Calculated properties

With HSE06 hybrid DFT, we obtain for a neutral W-on-Ta antisite (site 1 of 3) in Ta6WC7 [C2/m] (56-atom cell, from the pure elements) (remark: doubtful: it includes the strain energy of another functional's geometry) an E_f of 1.99 eV.